{"compound": "ScMgCu2Ga2", "space_group": "P-3m1", "method": "r2SCAN meta-GGA", "energy above hull [meV/atom]": 51, "cohesive energy [eV/atom]": 3.58, "states at Fermi level [per eV per atom]": 0.41, "unenhanced Sommerfeld coefficient [mJ/(mol K²)]": 5.76, "density [g/cm³]": 5.81}
{"compound": "Nb₂WMo", "space_group": "No. 216", "method": "r2SCAN meta-GGA", "energy above hull [meV/atom]": 25, "cohesive energy [eV/atom]": 6.69, "states at Fermi level [per eV per atom]": 0.58, "unenhanced Sommerfeld coefficient [mJ/(mol K²)]": 5.52, "density [g/cm³]": 11.58, "formation energy with spin-orbit coupling [eV/atom]": -0.064}
{"compound": "Zr2Ti4Ga3C3", "space_group": "C2/c", "method": "r2SCAN meta-GGA", "energy above hull [meV/atom]": 3, "cohesive energy [eV/atom]": 5.99, "states at Fermi level [per eV per atom]": 0.40, "unenhanced Sommerfeld coefficient [mJ/(mol K²)]": 11.2, "density [g/cm³]": 5.96}
{"compound": "Co₂SeS₃", "space_group": "No. 164", "method": "r2SCAN+rVV10", "energy above hull [meV/atom]": 116, "cohesive energy [eV/atom]": 4.01, "states at Fermi level [per eV per atom]": 0.72, "unenhanced Sommerfeld coefficient [mJ/(mol K²)]": 10.14, "density [g/cm³]": 5.19}
{"compound": "Cu3Ag", "space_group": "Cmmm", "method": "r2SCAN meta-GGA", "energy above hull [meV/atom]": 100, "cohesive energy [eV/atom]": 3.54, "states at Fermi level [per eV per atom]": 0.28, "unenhanced Sommerfeld coefficient [mJ/(mol K²)]": 2.68, "density [g/cm³]": 9.56}
{"compound": "Ti₈AlSb₂", "space_group": "No. 12", "method": "r2SCAN meta-GGA", "energy above hull [meV/atom]": 71, "cohesive energy [eV/atom]": 4.55, "states at Fermi level [per eV per atom]": 0.53, "unenhanced Sommerfeld coefficient [mJ/(mol K²)]": 13.8, "density [g/cm³]": 5.46, "formation energy with spin-orbit coupling [eV/atom]": -0.354}
{"compound": "Ti₃Si₂", "space_group": "No. 127", "method": "r2SCAN meta-GGA", "energy above hull [meV/atom]": 13, "cohesive energy [eV/atom]": 5.47, "states at Fermi level [per eV per atom]": 0.75, "unenhanced Sommerfeld coefficient [mJ/(mol K²)]": 8.80, "density [g/cm³]": 4.38}
{"compound": "La₆BiSb₅", "space_group": "No. 12", "method": "r2SCAN+rVV10", "energy above hull [meV/atom]": 0.0, "cohesive energy [eV/atom]": 4.98, "states at Fermi level [per eV per atom]": 0.07, "unenhanced Sommerfeld coefficient [mJ/(mol K²)]": 2.0, "density [g/cm³]": 6.51, "formation energy with spin-orbit coupling [eV/atom]": -1.488}
{"compound": "Sc8Ni2In", "space_group": "C2/m", "method": "r2SCAN meta-GGA", "energy above hull [meV/atom]": 92, "cohesive energy [eV/atom]": 4.23, "states at Fermi level [per eV per atom]": 0.84, "unenhanced Sommerfeld coefficient [mJ/(mol K²)]": 21.9, "density [g/cm³]": 4.12}
{"compound": "IrPd₄Al₅", "space_group": "No. 123", "method": "r2SCAN meta-GGA", "energy above hull [meV/atom]": 34, "cohesive energy [eV/atom]": 5.06, "states at Fermi level [per eV per atom]": 0.27, "unenhanced Sommerfeld coefficient [mJ/(mol K²)]": 6.4, "density [g/cm³]": 8.91, "formation energy with spin-orbit coupling [eV/atom]": -0.905}
{"compound": "NiPd₃Al₄", "space_group": "No. 123", "method": "r2SCAN meta-GGA", "energy above hull [meV/atom]": 35, "cohesive energy [eV/atom]": 4.74, "states at Fermi level [per eV per atom]": 0.32, "unenhanced Sommerfeld coefficient [mJ/(mol K²)]": 6.08, "density [g/cm³]": 7.42}
{"compound": "ScCr₂Pd₉", "space_group": "No. 123", "method": "r2SCAN meta-GGA", "energy above hull [meV/atom]": 3, "cohesive energy [eV/atom]": 4.39, "states at Fermi level [per eV per atom]": 0.94, "unenhanced Sommerfeld coefficient [mJ/(mol K²)]": 26.6, "density [g/cm³]": 10.15}
{"compound": "Rh3Se8", "space_group": "R-3", "method": "r2SCAN meta-GGA", "energy above hull [meV/atom]": 0.0, "cohesive energy [eV/atom]": 3.78, "states at Fermi level [per eV per atom]": 0.27, "unenhanced Sommerfeld coefficient [mJ/(mol K²)]": 7.0, "density [g/cm³]": 7.16}
{"compound": "HgGeS", "space_group": "Pmmn", "method": "r2SCAN+rVV10", "energy above hull [meV/atom]": 83, "cohesive energy [eV/atom]": 2.74, "states at Fermi level [per eV per atom]": 0.05, "unenhanced Sommerfeld coefficient [mJ/(mol K²)]": 0.36, "density [g/cm³]": 7.11, "formation energy with spin-orbit coupling [eV/atom]": -0.101}
{"compound": "La₆Ir₂AuTe₃", "space_group": "No. 12", "method": "r2SCAN+rVV10", "energy above hull [meV/atom]": 38, "cohesive energy [eV/atom]": 5.64, "states at Fermi level [per eV per atom]": 0.70, "unenhanced Sommerfeld coefficient [mJ/(mol K²)]": 19.8, "density [g/cm³]": 8.08, "formation energy with spin-orbit coupling [eV/atom]": -1.300}
{"compound": "Nb6FeRh", "space_group": "I4/mmm", "method": "r2SCAN meta-GGA", "energy above hull [meV/atom]": 86, "cohesive energy [eV/atom]": 6.17, "states at Fermi level [per eV per atom]": 0.83, "unenhanced Sommerfeld coefficient [mJ/(mol K²)]": 15.60, "density [g/cm³]": 8.87}
{"compound": "Zr₂MnFe", "space_group": "No. 123", "method": "r2SCAN meta-GGA", "energy above hull [meV/atom]": 114, "cohesive energy [eV/atom]": 4.84, "states at Fermi level [per eV per atom]": 0.95, "unenhanced Sommerfeld coefficient [mJ/(mol K²)]": 8.96, "density [g/cm³]": 6.86}
{"compound": "YNiCuSn", "space_group": "No. 216", "method": "r2SCAN meta-GGA", "energy above hull [meV/atom]": 122, "cohesive energy [eV/atom]": 4.39, "states at Fermi level [per eV per atom]": 0.39, "unenhanced Sommerfeld coefficient [mJ/(mol K²)]": 3.68, "density [g/cm³]": 7.94, "formation energy with spin-orbit coupling [eV/atom]": -0.409}
{"compound": "La₆P₂NTe₃", "space_group": "No. 12", "method": "r2SCAN+rVV10", "energy above hull [meV/atom]": 70, "cohesive energy [eV/atom]": 5.52, "states at Fermi level [per eV per atom]": 0.47, "unenhanced Sommerfeld coefficient [mJ/(mol K²)]": 13.2, "density [g/cm³]": 6.24, "formation energy with spin-orbit coupling [eV/atom]": -1.789}
{"compound": "Fe₅Pt₄", "space_group": "No. 139", "method": "r2SCAN meta-GGA", "energy above hull [meV/atom]": 74, "cohesive energy [eV/atom]": 5.35, "states at Fermi level [per eV per atom]": 0.38, "unenhanced Sommerfeld coefficient [mJ/(mol K²)]": 8.10, "density [g/cm³]": 14.13, "formation energy with spin-orbit coupling [eV/atom]": -0.228}
{"compound": "Ta₄GeP", "space_group": "No. 124", "method": "r2SCAN meta-GGA", "energy above hull [meV/atom]": 87, "cohesive energy [eV/atom]": 7.04, "states at Fermi level [per eV per atom]": 0.53, "unenhanced Sommerfeld coefficient [mJ/(mol K²)]": 7.44, "density [g/cm³]": 14.25, "formation energy with spin-orbit coupling [eV/atom]": -0.533}
{"compound": "La₂PtGa₇", "space_group": "No. 99", "method": "r2SCAN meta-GGA", "energy above hull [meV/atom]": 0.0, "cohesive energy [eV/atom]": 4.11, "states at Fermi level [per eV per atom]": 0.26, "unenhanced Sommerfeld coefficient [mJ/(mol K²)]": 6.2, "density [g/cm³]": 7.91, "formation energy with spin-orbit coupling [eV/atom]": -0.764}
{"compound": "Sc3CoPd2", "space_group": "P4/mmm", "method": "r2SCAN meta-GGA", "energy above hull [meV/atom]": 6, "cohesive energy [eV/atom]": 4.89, "states at Fermi level [per eV per atom]": 0.43, "unenhanced Sommerfeld coefficient [mJ/(mol K²)]": 6.12, "density [g/cm³]": 6.57}
{"compound": "Cs2At2Cl5", "space_group": "C2/m", "method": "r2SCAN+rVV10", "energy above hull [meV/atom]": 79, "states at Fermi level [per eV per atom]": 0.30, "unenhanced Sommerfeld coefficient [mJ/(mol K²)]": 6.39, "density [g/cm³]": 4.39, "formation energy with spin-orbit coupling [eV/atom]": -1.324}
{"compound": "SrAg2Zn4", "space_group": "I4/mmm", "method": "r2SCAN meta-GGA", "energy above hull [meV/atom]": 67, "cohesive energy [eV/atom]": 2.08, "states at Fermi level [per eV per atom]": 0.30, "unenhanced Sommerfeld coefficient [mJ/(mol K²)]": 4.90, "density [g/cm³]": 7.34}
{"compound": "Y2Co2SiC", "space_group": "Immm", "method": "r2SCAN meta-GGA", "energy above hull [meV/atom]": 0.0, "cohesive energy [eV/atom]": 5.54, "states at Fermi level [per eV per atom]": 0.18, "unenhanced Sommerfeld coefficient [mJ/(mol K²)]": 2.58, "density [g/cm³]": 5.63}
{"compound": "La3PS2", "space_group": "P-3m1", "method": "r2SCAN+rVV10", "energy above hull [meV/atom]": 13, "cohesive energy [eV/atom]": 6.01, "states at Fermi level [per eV per atom]": 0.40, "unenhanced Sommerfeld coefficient [mJ/(mol K²)]": 5.64, "density [g/cm³]": 5.44}
{"compound": "MgAu₆Zn₆", "space_group": "No. 191", "method": "r2SCAN meta-GGA", "energy above hull [meV/atom]": 27, "cohesive energy [eV/atom]": 2.65, "states at Fermi level [per eV per atom]": 0.26, "unenhanced Sommerfeld coefficient [mJ/(mol K²)]": 8.1, "density [g/cm³]": 12.57, "formation energy with spin-orbit coupling [eV/atom]": -0.263}
{"compound": "FeNiPd6", "space_group": "P4/mmm", "method": "r2SCAN meta-GGA", "energy above hull [meV/atom]": 45, "cohesive energy [eV/atom]": 4.31, "states at Fermi level [per eV per atom]": 0.87, "unenhanced Sommerfeld coefficient [mJ/(mol K²)]": 16.48, "density [g/cm³]": 10.96}
{"compound": "NiRuAs₆", "space_group": "No. 12", "method": "r2SCAN meta-GGA", "energy above hull [meV/atom]": 0.0, "cohesive energy [eV/atom]": 3.81, "states at Fermi level [per eV per atom]": 0.03, "unenhanced Sommerfeld coefficient [mJ/(mol K²)]": 0.56, "density [g/cm³]": 6.82}
{"compound": "MnIrAsO₆", "space_group": "No. 163", "method": "r2SCAN+U", "energy above hull [meV/atom]": 78, "states at Fermi level [per eV per atom]": 0.17, "unenhanced Sommerfeld coefficient [mJ/(mol K²)]": 3.60, "density [g/cm³]": 7.19, "formation energy with spin-orbit coupling [eV/atom]": -1.409}
{"compound": "Pb₆BiSb₂I₃", "space_group": "No. 12", "method": "r2SCAN+rVV10", "energy above hull [meV/atom]": 5, "cohesive energy [eV/atom]": 2.90, "states at Fermi level [per eV per atom]": 0.006, "unenhanced Sommerfeld coefficient [mJ/(mol K²)]": 0.18, "density [g/cm³]": 7.99, "formation energy with spin-orbit coupling [eV/atom]": -0.251}